DFT results

* Fe7RuO12 (#1): r2SCAN+U net spin moment 0.2 μB/atom
* Eu2VO4(CO3) (#2): r2SCAN net spin moment 1.2 μB/atom
* BaSnS2 (#14): r2SCAN net spin moment 0.0 μB/atom
* RbKFe2Se4 (#5): r2SCAN+rVV10 net spin moment 0.0 μB/atom